Computed values

When C₆H₃N₅O₆ in Pca2₁ is calculated with r2SCAN+rVV10, the nearest-neighbour bond length d(C–H) is 1.08 Å, the nearest-neighbour bond length d(O–N) is 1.23 Å, the nearest-neighbour bond length d(C–N) is 1.36 Å and the distance between nearest nitrogen atoms is 1.36 Å.

We ran r2SCAN with HSE06 band edges on Nb3Al on amorphous HfSiO4 (remark: a learned potential made the glass; doubtful) and found that its p-type SBH is 4.799 eV.

We ran r2SCAN+rVV10 on Sr(101̄0) grown on Mo₃Ge(100), fit 2 and found that its work of separation (WoS) is 2.02 J/m2, its shortest interatomic distance across the interface is 3.07 Å and its Φ(Sr) − Φ(Mo₃Ge) is -2.03 eV.

When Pd₇Ag in Fm3̄m is calculated with r2SCAN-L, the cell volume per atom is 15.5 Å³ per atom.